EuGeBr4 [C2]
functional: r2SCAN+rVV10
distance to the convex hull: 48 meV/atom
cohesive energy: 3.47 eV/atom
D_calc: 4.58 g/cm3

GaN(10-10) with a GdB2 overlayer
functional: DFT-r2SCAN
interfacial energy: 0.55 J m⁻²

TlMnVCl6 [C2]
functional: r2SCAN+U+rVV10
effective DOS Nv (T = 300 K): 8.4e+19 cm⁻³
spacing between the uppermost valence band and the next one of like spin: 0.09 eV
energy spacing ΔE between the α- and β-spin valence-band tops: 0.48 eV

BaNbO2N [P4mm], valence-band holes
functional: r2SCAN+SOC
S at carrier concentration 1e+18 cm⁻³ and T = 300 K: 720 μV K⁻¹
S at carrier concentration 1e+19 cm⁻³ and T = 300 K: 522 μV K⁻¹
S at carrier concentration 1e+20 cm⁻³ and T = 300 K: 326 μV K⁻¹
S at carrier concentration 1e+21 cm⁻³ and T = 300 K: 152 μV K⁻¹

La3Si6N11(111) [P4bm], terminated by 2 N, with 2 Si beneath and, on the other side, La-terminated, with 2 N beneath
functional: DFT-r2SCAN
mean surface excess energy per unit area: 1.81 J m⁻²
occupied surface-state level above the bulk VBM: 0.18 eV
bulk CBM minus lowest unoccupied surface-state energy: 1.12 eV
half the trace of the mean surface stress tensor (tensile positive): 0.0 N/m

hexagonal Mg(10-11)/trigonal Te(10-10) interface
functional: r2SCAN+rVV10
remark: this method failed a lab check: work of separation
work of separation: 1.32 J m⁻²

Na3PdIn3O8 [R-3m]
functional: DFT-r2SCAN
distance to the convex hull: 0.0 meV/atom
cohesive energy: 4.11 eV/atom
D_calc: 5.59 g/cm3

V3P5 [Cm]
functional: r2SCAN, harmonic
r2SCAN wavenumber of the lowest Γ-point optical phonon (negative when imaginary): 172 cm^-1
highest optical phonon frequency at the Gamma point calculated with r2SCAN without LO/TO splitting: 438 cm^-1
lowest cell-doubling phonon frequency (r2SCAN, negative if imaginary): 99 cm^-1
r2SCAN most negative phonon frequency (0 if no imaginary modes): 0 cm^-1
ω_max (r2SCAN): 469 cm^-1
average phonon frequency (r2SCAN): 307 cm^-1

BiZn2VO6 [Pnma]
functional: DFT-r2SCAN
electronic dielectric constant: 4.46
lowest optical phonon frequency at Γ: 35 cm^-1
top of the phonon spectrum at Γ with the LO–TO correction applied: 950 cm^-1
mean infrared-active phonon frequency: 100 cm^-1

monoclinic MoO2(010), O-terminated, with O and 2 Mo beneath
functional: DFT-r2SCAN
change in distance of the outermost O atoms from the slab midplane on relaxation: 0.15 Å

Ho2MgTe4 [Fd-3m]
functional: DFT-r2SCAN
V/N: 34.8 A^3/atom

Na2Sm2PaS6 [C2/m]
functional: r2SCAN+rVV10
remark: 4f levels left out
distance to the convex hull: 43 meV/atom
D_calc: 4.58 g/cm3
total magnetic moment without the 4f contribution: 1 μB per formula unit
DFT+SOC formation energy: -2.010 eV/atom

Pb4CdTe5 [C2/m], (100) surface, 11.6 Å film
functional: r2SCAN+SOC
remark: doubtful: it includes the strain energy of another functional's geometry
γ_surf: 0.32 J m⁻²

BaGa [Imma]
functional: DFT (LDA)
V/N: 28.5 A^3/atom

V3Fe2Pt3 [Immm]
functional: DFT-r2SCAN
elastic modulus c11: 256 GPa
elastic modulus c12: 141 GPa
elastic modulus c13: 171 GPa
elastic modulus c22: 244 GPa
elastic modulus c23: 164 GPa
elastic modulus c33: 235 GPa

BaCaMg [P4/nmm]
functional: DFT-r2SCAN
CIELAB lightness: 88
CIELAB red-green coordinate a*: -8
b* (CIELAB color): 16
CIELAB chroma: 18

AgHgSe [C2/m]
functional: DFT-HSE06
theoretical band gap: 1.17 eV

Nb5Si3 [P63/mcm], neutral Nb vacancy, site 4d at 1/3 2/3 0, Nb-rich
functional: DFT-r2SCAN
unrelaxed defect formation energy: 2.97 eV
change in total magnetic moment: 0.0 μB

CdI2-type MgI2
functional: HSE06+D3
theoretical band gap: 4.40 eV

Tb5Te4 [I4/m]
functional: r2SCAN+rVV10
enthalpy of formation: -1.29 eV/atom

Ge3Sb2O9 [P63/m], O 1s, reference: IrO2, in space group 136
functional: DFT-r2SCAN
binding energy EB (E_VBM = 0): 529.60 eV
shift in binding energy: -0.40 eV
core-level binding energy shift due to initial-state effects: -2.35 eV
final-state screening contribution to the chemical shift: 1.95 eV

FeNi2Ga3 [P4/mmm]
functional: DFT-r2SCAN
real permittivity ε′ at 633 nm: -0.71
optical dielectric constant (imaginary part, 633 nm): 17

CeBr3 [P63/m]
functional: r2SCAN+U
fully spin-polarised energy range at the top of the valence band: 0.59 eV
fully spin-polarised energy range at the bottom of the conduction band: 0.89 eV

hexagonal TaB2(10-11)/cubic In2O3(110) interface
functional: r2SCAN+rVV10
remark: this method failed a lab check: work of separation
work of separation: 1.76 J m⁻²